DFT results

When InAlN2 [C2, #5] is calculated with PET-OMat-S (machine-learned potential), the unit-cell volume is 303.7 Å³ and the number of atoms in the cell is 24.
When BeHgCd2S4 [R3m, #160] is calculated with PBEsol, the unit cell volume (hexagonal axes, 24 atoms) is 529.7 Å³ and the volume per atom is 22.07 Å³.
When CaPbS2 [P4/mmm] is calculated with MS0, the cell volume V is 100.7 Å³, the number of formula units Z is 1 and the volume per atom is 25.17 Å³.
When delta′-niobium mononitride is calculated with HSE06, the unit cell volume is 41.79 Å³ and the number of atoms in the cell is 4.
When YTi4Mn5 [P4/mmm] is calculated with PBEsol, the volume of the conventional unit cell is 140.1 Å³ and the number of formula units Z is 1.
We ran r2SCAN on AlIr(OH)6 [P21, #4] and found that its volume of the unit cell is 199.9 Å³ and its number of formula units Z is 2.
We ran PBEsol on hafnium zirconate [R-3m, #166] and found that its unit cell volume (hexagonal axes, 18 atoms) is 192.9 Å³.
We ran PBEsol on Ru5Ir [P-6m2] and found that its volume of the unit cell (Z = 1) is 80.61 Å³ and its volume per atom is 13.44 Å³.
We ran PET-MAD-S 1.6+D3(BJ) (machine-learned potential) on Po3TeSe8 [C2, #5] and found that its conventional cell volume is 703.5 Å³ and its number of formula units Z is 2.
When MnAl2Sn [P4/mmm] is calculated with r2SCAN, the unit cell volume is 71.80 Å³ and the number of atoms in the cell is 4.
We ran PBEsol on AlInSe2 [P4/mmm, #123] and found that its cell volume (4 atoms) is 89.34 Å³.
When Ca6HgSI6Cl6 [R-3] is calculated with r2SCAN, the unit cell volume (hexagonal axes) is 1956 Å³, the number of atoms in the cell is 60 and the volume per atom is 32.60 Å³.
When C2H4Bi4 [Cc, #9] is calculated with PET-MAD-S 1.6+D3(BJ) (machine-learned potential), the cell volume V (Z = 4) is 830.5 Å³.
We ran r2SCAN+D3(BJ) on Zn2Al2O5 [Ima2, #46] and found that its cell volume V (Z = 4) is 348.8 Å³.
We ran HSE06 on CsSbO2 [C2/c, #15] and found that its unit cell volume is 396.5 Å³ and its number of formula units Z is 4.
When Mg2Cd2Se3S [P1, #1] is calculated with r2SCAN, the cell volume V is 207.4 Å³ and the number of formula units Z is 1.
When La3CS2 [Fddd, #70] is calculated with r2SCAN, the conventional cell volume (Z = 16) is 2328 Å³.
We ran r2SCAN on BaOs4Bi12 [Im-3] and found that its conventional cell volume is 938.1 Å³ and its number of atoms in the cell is 34.
When TiAu [P4/nmm, #129] is calculated with r2SCAN, the volume of the unit cell is 339.6 Å³, the number of atoms in the cell is 20 and the volume per atom is 16.98 Å³.
We ran r2SCAN+rVV10 on KGe2SbTe4 [C2/m, #12] and found that its volume of the unit cell (16 atoms) is 508.3 Å³ and its volume per atom is 31.77 Å³.
When Ta2Nb2TiC5 [Cm, #8] is calculated with PBE, the unit cell volume (20 atoms) is 221.1 Å³.
We ran PBE on CoVSi2 [Pmmm, #47] and found that its cell volume (Z = 1) is 47.25 Å³.
We ran PET-OMAD-S (machine-learned potential) on ScGaAlN3 [Imm2] and found that its unit-cell volume is 116.4 Å³ and its number of formula units Z is 2.
We ran r2SCAN on CaMnZnGe2 [I-4m2] and found that its cell volume (10 atoms) is 188.5 Å³.